RbAg(SO4)2 (C2/m)
functional: r2SCAN
band gap Eg neglecting spin-orbit coupling (r2SCAN): 0.80 eV

KAcSiS4 (P21/m)
functional: r2SCAN
band gap Eg neglecting spin-orbit coupling (r2SCAN): 3.31 eV